First-principles data

r²SCAN predicts that tetragonal GeLa2Mn2Si (space group P4mm, tetragonal) has an E_hull of 12 meV per atom, an E_coh of 4.46 eV/atom, an electronic DOS g(EF) of 0.31 per eV per atom, an unrenormalized Sommerfeld coefficient γ0 of 4.38 mJ/(mol K²) and a crystallographic density Dx of 6.01 g cm⁻³.
r²SCAN gives orthorhombic BaBi2O5 (space group Cmcm, orthorhombic) an E_hull of 79 meV per atom, an E_coh of 4.19 eV/atom, an electronic DOS g(EF) of 0.06 per eV per atom, an unrenormalized Sommerfeld coefficient γ0 of 1.04 mJ/(mol K²), a crystallographic density Dx of 7.46 g cm⁻³ and a formation energy with SOC of -1.466 eV/atom.
r²SCAN predicts that rhombohedral Mg3Sn4 (space group R-3m, rhombohedral) has an E_hull of 153 meV per atom, an E_coh of 2.61 eV/atom, an electronic DOS g(EF) of 0.42 per eV per atom, an unrenormalized Sommerfeld coefficient γ0 of 6.93 mJ/(mol K²), a crystallographic density Dx of 5.14 g cm⁻³ and a formation energy with SOC of -0.015 eV/atom.
r²SCAN gives tetragonal Ba5GeIn2 (space group I4/mcm, tetragonal) an E_hull of 68 meV per atom, an E_coh of 2.84 eV/atom, an electronic DOS g(EF) of 0.49 per eV per atom, an unrenormalized Sommerfeld coefficient γ0 of 9.28 mJ/(mol K²) and a crystallographic density Dx of 4.83 g cm⁻³.
r2SCAN+rVV10 gives Fr4RbBr4 (space group I4/m) an E_hull of 71 meV per atom, an electronic DOS g(EF) of 0.17 per eV per atom, an unrenormalized Sommerfeld coefficient γ0 of 3.60 mJ/(mol K²), a crystallographic density Dx of 4.48 g cm⁻³ and a formation energy with SOC of -1.711 eV/atom.
r²SCAN gives cubic Au4SbSr (space group F-43m, cubic) an E_hull of 93 meV per atom, an E_coh of 3.42 eV/atom, an electronic DOS g(EF) of 0.36 per eV per atom, an unrenormalized Sommerfeld coefficient γ0 of 5.16 mJ/(mol K²), a crystallographic density Dx of 12.73 g cm⁻³ and a formation energy with SOC of -0.414 eV/atom.
r²SCAN predicts that PaRuZn2 (space group P21/m) has an E_hull of 0.0 meV per atom, an E_coh of 4.34 eV/atom, an electronic DOS g(EF) of 0.42 per eV per atom, an unrenormalized Sommerfeld coefficient γ0 of 4.00 mJ/(mol K²), a crystallographic density Dx of 10.9 g cm⁻³ and a formation energy with SOC of -0.437 eV/atom.
r2SCAN+rVV10 predicts that orthorhombic CuSeTe (space group Pnma, orthorhombic) has an E_hull of 34 meV per atom, an E_coh of 3.21 eV/atom, an electronic DOS g(EF) of 0.41 per eV per atom, an unrenormalized Sommerfeld coefficient γ0 of 2.94 mJ/(mol K²), a crystallographic density Dx of 6.79 g cm⁻³ and a formation energy with SOC of -0.093 eV/atom.
r2SCAN+U gives triclinic CrHO5P (space group P-1, triclinic) an E_hull of 36 meV per atom, an electronic DOS g(EF) of 0.06 per eV per atom, an unrenormalized Sommerfeld coefficient γ0 of 1.12 mJ/(mol K²) and a crystallographic density Dx of 3.33 g cm⁻³.
r²SCAN predicts that orthorhombic AgIn2 (space group Cmmm, orthorhombic) has an E_hull of 34 meV per atom, an E_coh of 2.59 eV/atom, an electronic DOS g(EF) of 0.35 per eV per atom, an unrenormalized Sommerfeld coefficient γ0 of 2.49 mJ/(mol K²) and a crystallographic density Dx of 8.31 g cm⁻³.
r²SCAN predicts that tetragonal LaNNi2Si2 (space group I4/mmm, tetragonal) has an E_hull of 25 meV per atom, an E_coh of 5.53 eV/atom, an electronic DOS g(EF) of 0.49 per eV per atom, an unrenormalized Sommerfeld coefficient γ0 of 6.96 mJ/(mol K²) and a crystallographic density Dx of 6.28 g cm⁻³.
In the lab, DyS2 (tetragonal) shows a density of 6.48 g/cm³. r²SCAN predicts that DyS2 (space group P4/nmm) has an E_hull of 79 meV per atom, an electronic DOS g(EF) of 0.13 per eV per atom, an unrenormalized Sommerfeld coefficient γ0 of 0.90 mJ/(mol K²) and a crystallographic density Dx of 6.40 g cm⁻³.
r2SCAN+rVV10 predicts that RbTaTe3 (space group P63/mmc) has an E_hull of 17 meV per atom, an E_coh of 4.02 eV/atom, an electronic DOS g(EF) of 0.39 per eV per atom, an unrenormalized Sommerfeld coefficient γ0 of 4.55 mJ/(mol K²), a crystallographic density Dx of 6.32 g cm⁻³ and a formation energy with SOC of -0.692 eV/atom.
r²SCAN predicts that cubic CoCrGeMn (space group F-43m, cubic) has an E_hull of 146 meV per atom, an E_coh of 3.87 eV/atom, an electronic DOS g(EF) of 0.37 per eV per atom, an unrenormalized Sommerfeld coefficient γ0 of 3.48 mJ/(mol K²) and a crystallographic density Dx of 8.09 g cm⁻³.
r²SCAN gives ScCo6Al5 (space group Cmmm) an E_hull of 21 meV per atom, an E_coh of 4.67 eV/atom, an electronic DOS g(EF) of 0.20 per eV per atom, an unrenormalized Sommerfeld coefficient γ0 of 5.5 mJ/(mol K²) and a crystallographic density Dx of 6.15 g cm⁻³.
r²SCAN gives cubic Au4InSn12 (space group Im-3, cubic) an E_hull of 53 meV per atom, an E_coh of 3.28 eV/atom, an electronic DOS g(EF) of 0.44 per eV per atom, an unrenormalized Sommerfeld coefficient γ0 of 17.5 mJ/(mol K²), a crystallographic density Dx of 8.60 g cm⁻³ and a formation energy with SOC of -0.048 eV/atom.
r²SCAN gives trigonal Be8Os3Ti (space group P3m1, trigonal) an E_hull of 17 meV per atom, an E_coh of 5.39 eV/atom, an electronic DOS g(EF) of 0.36 per eV per atom, an unrenormalized Sommerfeld coefficient γ0 of 10.3 mJ/(mol K²), a crystallographic density Dx of 9.84 g cm⁻³ and a formation energy with SOC of -0.437 eV/atom.
r²SCAN gives orthorhombic Cu3La3Zn8 (space group Immm, orthorhombic) an E_hull of 57 meV per atom, an E_coh of 2.80 eV/atom, an electronic DOS g(EF) of 0.54 per eV per atom, an unrenormalized Sommerfeld coefficient γ0 of 17.6 mJ/(mol K²) and a crystallographic density Dx of 7.23 g cm⁻³.
r2SCAN+U+rVV10 predicts that KHgFe2I8 (space group P-1) has an E_hull of 103 meV per atom, an electronic DOS g(EF) of 0.34 per eV per atom, an unrenormalized Sommerfeld coefficient γ0 of 9.7 mJ/(mol K²), a crystallographic density Dx of 4.87 g cm⁻³ and a formation energy with SOC of -0.473 eV/atom.
r²SCAN predicts that orthorhombic Mg3Sc2Zr3 (space group Amm2, orthorhombic) has an E_hull of 113 meV per atom, an E_coh of 3.72 eV/atom, an electronic DOS g(EF) of 0.70 per eV per atom, an unrenormalized Sommerfeld coefficient γ0 of 13.20 mJ/(mol K²) and a crystallographic density Dx of 3.91 g cm⁻³.
r²SCAN predicts that monoclinic CaO6PaRa2 (space group C2/m, monoclinic) has an E_hull of 6 meV per atom, an E_coh of 6.03 eV/atom, an electronic DOS g(EF) of 0.57 per eV per atom, an unrenormalized Sommerfeld coefficient γ0 of 13.5 mJ/(mol K²), a crystallographic density Dx of 7.83 g cm⁻³ and a formation energy with SOC of -3.215 eV/atom.
r²SCAN gives tetragonal GaIn2Ti9 (space group P4/mmm, tetragonal) an E_hull of 15 meV per atom, an E_coh of 4.38 eV/atom, an electronic DOS g(EF) of 0.62 per eV per atom, an unrenormalized Sommerfeld coefficient γ0 of 17.6 mJ/(mol K²) and a crystallographic density Dx of 5.59 g cm⁻³.
r²SCAN predicts that monoclinic LaMgPt (space group P21/m, monoclinic) has an E_hull of 0.0 meV per atom, an E_coh of 4.73 eV/atom, an electronic DOS g(EF) of 0.68 per eV per atom, an unrenormalized Sommerfeld coefficient γ0 of 4.77 mJ/(mol K²), a crystallographic density Dx of 8.47 g cm⁻³ and a formation energy with SOC of -0.938 eV/atom.
r²SCAN predicts that Y12Ni6Te (space group Im-3) has an E_hull of 13 meV per atom, an E_coh of 4.60 eV/atom, an electronic DOS g(EF) of 0.91 per eV per atom, an unrenormalized Sommerfeld coefficient γ0 of 40.7 mJ/(mol K²), a crystallographic density Dx of 5.50 g cm⁻³ and a formation energy with SOC of -0.403 eV/atom.
r²SCAN gives hexagonal NdPdTl (space group P-62m, hexagonal) (remark: 4f levels left out) an E_hull of 0.0 meV per atom, an electronic DOS g(EF) of 0.74 per eV per atom, an unrenormalized Sommerfeld coefficient γ0 of 5.22 mJ/(mol K²), a crystallographic density Dx of 10.7 g cm⁻³ and a formation energy with SOC of -0.743 eV/atom.
r²SCAN predicts that tetragonal AsOThTi (space group P4/nmm, tetragonal) has an E_hull of 18 meV per atom, an E_coh of 6.39 eV/atom, an electronic DOS g(EF) of 0.19 per eV per atom, an unrenormalized Sommerfeld coefficient γ0 of 1.76 mJ/(mol K²), a crystallographic density Dx of 8.60 g cm⁻³ and a formation energy with SOC of -2.306 eV/atom.
r²SCAN gives tetragonal Pd6SbZn (space group P4/mmm, tetragonal) an E_hull of 37 meV per atom, an E_coh of 3.94 eV/atom, an electronic DOS g(EF) of 0.71 per eV per atom, an unrenormalized Sommerfeld coefficient γ0 of 13.44 mJ/(mol K²), a crystallographic density Dx of 11.15 g cm⁻³ and a formation energy with SOC of -0.363 eV/atom.
r²SCAN gives rhombohedral Ba3Pd2Pt7 (space group R-3m, rhombohedral) an E_hull of 0.0 meV per atom, an E_coh of 5.22 eV/atom, an electronic DOS g(EF) of 0.51 per eV per atom, an unrenormalized Sommerfeld coefficient γ0 of 14.5 mJ/(mol K²), a crystallographic density Dx of 13.61 g cm⁻³ and a formation energy with SOC of -0.680 eV/atom.
r²SCAN predicts that tetragonal B14CoY4 (space group P4/mnc, tetragonal) has an E_hull of 0.0 meV per atom, an E_coh of 6.34 eV/atom, an electronic DOS g(EF) of 0.26 per eV per atom, an unrenormalized Sommerfeld coefficient γ0 of 11.4 mJ/(mol K²) and a crystallographic density Dx of 4.81 g cm⁻³.
r²SCAN predicts that orthorhombic MnRu5V6 (space group Immm, orthorhombic) has an E_hull of 59 meV per atom, an E_coh of 5.52 eV/atom, an electronic DOS g(EF) of 0.94 per eV per atom, an unrenormalized Sommerfeld coefficient γ0 of 26.5 mJ/(mol K²) and a crystallographic density Dx of 9.00 g cm⁻³.
r²SCAN predicts that cubic Co4Si4Sr3 (space group I-43m, cubic) has an E_hull of 84 meV per atom, an E_coh of 4.26 eV/atom, an electronic DOS g(EF) of 0.55 per eV per atom, an unrenormalized Sommerfeld coefficient γ0 of 14.2 mJ/(mol K²) and a crystallographic density Dx of 5.15 g cm⁻³.
r²SCAN predicts that tetragonal AsCoPd (space group P4/nmm, tetragonal) has an E_hull of 0.0 meV per atom, an E_coh of 4.18 eV/atom, an electronic DOS g(EF) of 0.19 per eV per atom, an unrenormalized Sommerfeld coefficient γ0 of 1.32 mJ/(mol K²) and a crystallographic density Dx of 9.71 g cm⁻³.